crystal; symmetry; case; functional; remark; result
YZnSn2; P4/mmm; -; r2SCAN meta-GGA; -; "zz component of the Y electric-field-gradient tensor in its principal axis system -0.13 ×10²¹ V/m²; (Vxx − Vyy)/Vzz at the Y site 0.00; zz component of the Zn electric-field-gradient tensor in its principal axis system 2.21 ×10²¹ V/m²; (Vxx − Vyy)/Vzz at the Zn site 0.00; size of the Zn NMR quadrupolar coupling CQ 6.53 MHz; highest-frequency Zn NQR line 1.96 MHz"
Zn8Se7S; F-43m; (110) surface, ending in Zn4Se3S over Zn4Se4, from the bulk band edges; r2SCAN meta-GGA; -; surface ionisation energy 6.0 eV
Cs2BaZn2Se4; C2/m; -; r2SCAN meta-GGA; -; θD from the mean sound velocity 166.7 K
WV2S5Te; Cm; on the lattice of WMo2S5Te; HSE06+D3(BJ); -; net magnetization 0.2 μB per atom
Zr6MnSn2; P-62m; neutral Zr vacancy (14-fold site), 27-atom cell, from the pure elements; HSE06 hybrid DFT; doubtful: it includes the strain energy of another functional's geometry; formation energy 2.9 eV
KLi2SiF8; P-1; -; HSE06 hybrid DFT; -; calculated Eg 4.3 eV
BaPaZnP3; P21/m; -; r²SCAN+rVV10; -; calculated smallest direct gap including spin–orbit coupling (SOC) 1.05 eV
CsBiO3; R-3; -; HSE06 hybrid DFT; -; calculated Eg 2.4 eV
Hg2NiTeO6; R-3; -; r²SCAN+U; -; "zz component of the O electric-field-gradient tensor in its principal axis system 10.7 ×10²¹ V/m²; (Vxx − Vyy)/Vzz at the O site 0.80; size of the O NMR quadrupolar coupling CQ 6.62 MHz; highest-frequency O NQR line 1.81 MHz"
AuSiAs; C2; for T = 300 K; r2SCAN meta-GGA; -; "Λ_median of heat-carrying phonons 180 nm; median heat-carrier speed 2.1 km/s; median lifetime of the phonons responsible for heat conduction 82 ps"
Nb6MnAs2; P-62m; -; r2SCAN meta-GGA; -; "size of the As NMR quadrupolar coupling CQ 9.88 MHz; highest-frequency As NQR line 4.94 MHz"
BaRh2P2; I4/mmm; -; r2SCAN meta-GGA; -; ΔHf -1.1 eV atom⁻¹